DFT (PBEsol) gives Bi₂O₂Se [I4/mmm, #139] a conventional cell volume of 182.3 Å³, a number of formula units Z of 2 and a volume per atom of 18.23 Å³. DFT (r2SCAN) predicts that Ge₂WO₅ [Cc, #9] has a unit cell volume (Z = 4) of 524.2 Å³. r2SCAN+U predicts that Li₂WTcO₆ [R3, #146] has a conventional cell volume (hexagonal axes, 30 atoms) of 324.9 Å³. SevenNet-0 (machine-learned potential) gives Pt₃B [Pnma, #62] a volume of the unit cell (16 atoms) of 219.6 Å³. GAM gives Cd₂HgSe₃ [Imm2, #44] a volume of the unit cell of 384.6 Å³ and a number of formula units Z of 2. DFT-LDA gives BaSr₅O₆ [P6̄2m, #189] a unit-cell volume of 199.3 Å³ and a number of atoms in the cell of 12. DFT (PBEsol) predicts that SrTaP₂I [Ima2, #46] has a volume of the conventional unit cell of 523.4 Å³ and a number of formula units Z of 4. optPBE-vdW predicts that ScGe₂ [P2₁/m, #11] has a unit cell volume of 113.2 Å³, a number of atoms in the cell of 6 and a volume per atom of 18.88 Å³. DFT (r2SCAN) predicts that Yb2Pa2O7 [Fd-3m] has a cell volume V (Z = 8) of 1275 Å³. r2SCAN+rVV10 gives PbBi₂S₄ [Pnma, #62] a cell volume (Z = 4) of 699.7 Å³. PET-OMat-S (machine-learned potential) gives rock salt LuS [Fm3̄m, #225] a unit cell volume of 155.5 Å³ and a number of formula units Z of 4. DFT-LDA gives Ti₂Si₃C₅ [I4̄m2, #119] a volume of the unit cell of 223.2 Å³ and a number of formula units Z of 2. DFT (PBE) predicts that Mn₂Hf₃Ta₂O₁₃ [P1, #1] has a unit cell volume of 227.0 Å³, a number of atoms in the cell of 20 and a volume per atom of 11.35 Å³. MACE-MPA-0 (machine-learned potential) gives CsCl₂ [I4/mmm, #139] a cell volume V of 515.2 Å³, a number of atoms in the cell of 12 and a volume per atom of 42.93 Å³. DFT (PBEsol) gives MgCoH7 [C2/c] a unit cell volume of 304.6 Å³, a number of atoms in the cell of 36 and a volume per atom of 8.460 Å³. r2SCAN+rVV10 predicts that SrGeSe₂ [P2₁/c, #14] has a unit cell volume of 439.2 Å³ and a number of formula units Z of 4. SevenNet-0 (machine-learned potential) gives Li₃CoC₄ [Immm, #71] a cell volume V of 160.0 Å³ and a number of formula units Z of 2. DFT (PBEsol) predicts that CoNiO₂ [C2/m, #12] has a cell volume V (Z = 2) of 70.72 Å³. DFT (PBEsol) gives Cd2Al3GaSe8 [C2] a unit cell volume (28 atoms) of 709.0 Å³. rev-vdW-DF2 predicts that PtN₆H₁₂O₄ [C2/m, #12] (remark: doubtful: the cells may be in different spin or electronic states, so their differences needn't come from the stated change) has a cell volume (Z = 2) of 330.5 Å³. DFT-LDA predicts that SrPt₃Ga₂ [P6/mmm, #191] has a volume of the conventional unit cell (6 atoms) of 106.1 Å³. DFT (r2SCAN) gives Hg₃Zn₃S₂Te₄ [P3m1, #156] a unit-cell volume (12 atoms) of 345.6 Å³ and a volume per atom of 28.80 Å³. rVV10 predicts that C₂H₈Cl₂N₄Se₂Zn [P1̄, #2] has a cell volume V of 535.5 Å³, a number of formula units Z of 2 and a volume per atom of 14.09 Å³. DFT-LDA gives HgSn₂ [Fm3̄m, #225] a unit cell volume (Z = 4) of 328.8 Å³. DFT (r2SCAN) predicts that cubic CdTe has a unit cell volume of 282.0 Å³, a number of formula units Z of 4 and a volume per atom of 35.25 Å³. DFT (r2SCAN) gives Sr₂CaLaIr [P4/mmm, #123] a volume of the unit cell (Z = 1) of 202.6 Å³ and a volume per atom of 40.52 Å³. DFT (r2SCAN) gives Ta₃Cr₅ [Cmmm, #65] a unit cell volume (16 atoms) of 221.1 Å³. DFT (PBE) predicts that Cs₂Tl₂Bi [I4/m, #87] has a unit cell volume of 1055 Å³ and a number of formula units Z of 4. r2SCAN+rVV10 predicts that RbAg2TeCl8 [P-1] has a volume of the conventional unit cell (12 atoms) of 321.7 Å³. WC gives Zr5Co [P4/mmm] a unit-cell volume of 120.3 Å³, a number of atoms in the cell of 6 and a volume per atom of 20.04 Å³. DFT (r2SCAN) gives Th₃PoO₈ [Cm, #8] a unit cell volume of 346.6 Å³ and a number of formula units Z of 2. PET-OMAD-S (machine-learned potential) predicts that WNbCN [P6̄m2, #187] has a volume of the conventional unit cell of 48.41 Å³, a number of atoms in the cell of 4 and a volume per atom of 12.10 Å³.